Computed values

When orthorhombic intermetallic Zr$_4$MnGa$_3$ (Pmm2) is calculated with r2SCAN meta-GGA, the maximum spin moment within an atomic sphere is 3.31 Bohr magnetons.
When tetragonal intermetallic Sc$_3$ZnIn$_2$ (P4/mmm) is calculated with r2SCAN meta-GGA, the maximum spin moment within an atomic sphere is 0.35 Bohr magnetons.
We ran r2SCAN meta-GGA on MgTi3 (P-6m2) and found that its maximum spin moment within an atomic sphere is 0.45 Bohr magnetons.
We ran r2SCAN meta-GGA on orthorhombic lithium chromium hafnium sulfide LiCrHfS$_4$ (Imma) and found that its maximum spin moment within an atomic sphere is 2.78 Bohr magnetons and its energy difference E$_{non}$-AM − E$_{AM}$ between the most stable non-altermagnetic and altermagnetic orders is -28 meV per magnetic atom.
We ran r2SCAN meta-GGA on monoclinic MgPdCm$_2$O$_6$ (P2$_1$/c) and found that its maximum spin moment within an atomic sphere is 6.37 Bohr magnetons and its energy difference E$_{non}$-AM − E$_{AM}$ between the most stable non-altermagnetic and altermagnetic orders is -4.1 meV per magnetic atom.
When NaGaNpO5 (C2/c) is calculated with r2SCAN+U, the maximum spin moment within an atomic sphere is 1.05 Bohr magnetons and the energy difference E$_{non}$-AM − E$_{AM}$ between the most stable non-altermagnetic and altermagnetic orders is -0.5 meV per magnetic atom.
When orthorhombic cobalt manganese chromium oxide CoMnCrO$_4$ (Imma) is calculated with r2SCAN+U, the maximum spin moment within an atomic sphere is 3.96 Bohr magnetons and the energy difference E$_{non}$-AM − E$_{AM}$ between the most stable non-altermagnetic and altermagnetic orders is -4.3 meV per magnetic atom.
When tetragonal cesium rubidium rhenium oxide CsRbReO$_4$ (I$\bar{4}$) is calculated with r2SCAN+rVV10, the maximum spin moment within an atomic sphere is 0.27 Bohr magnetons.
We ran r2SCAN meta-GGA on hexagonal intermetallic GdCd$_3$ (P6$_3$/mmc) and found that its maximum spin moment within an atomic sphere is 7.26 Bohr magnetons.
When Sr4GdBiO8 (P2/m) is calculated with r2SCAN meta-GGA, the maximum spin moment within an atomic sphere is 6.84 Bohr magnetons.
We ran r2SCAN+U on CuMg6ZnO8 (P4/mmm) and found that its maximum spin moment within an atomic sphere is 0.70 Bohr magnetons.
When orthorhombic intermetallic TiCoIrPt (Pmmm) is calculated with r2SCAN meta-GGA, the maximum spin moment within an atomic sphere is 1.74 Bohr magnetons.
We ran r2SCAN+U on BaY2NiO5 (Immm) and found that its maximum spin moment within an atomic sphere is 1.61 Bohr magnetons.
When orthorhombic lithium mercury aluminum fluoride Li$_2$HgAlF$_8$ (Cmmm) is calculated with r2SCAN meta-GGA, the maximum spin moment within an atomic sphere is 0.27 Bohr magnetons.
When monoclinic cesium thallium plutonium chloride CsTlPu$_2$Cl$_8$ (P2/m) is calculated with r2SCAN+U, the maximum spin moment within an atomic sphere is 4.69 Bohr magnetons.
We ran r2SCAN meta-GGA on tetragonal magnesium ruthenium tantalum oxide MgRuTaO$_6$ (P4$_2$nm) and found that its maximum spin moment within an atomic sphere is 1.54 Bohr magnetons and its energy difference E$_{non}$-AM − E$_{AM}$ between the most stable non-altermagnetic and altermagnetic orders is -37 meV per magnetic atom.
When tetragonal yttrium manganese iridium germanide Y$_2$MnIr$_3$Ge$_4$ (P$\bar{4}$m2) is calculated with r2SCAN meta-GGA, the maximum spin moment within an atomic sphere is 3.60 Bohr magnetons.
We ran r2SCAN meta-GGA on orthorhombic intermetallic ScZrAuZn (Pmm2) and found that its maximum spin moment within an atomic sphere is 0.45 Bohr magnetons.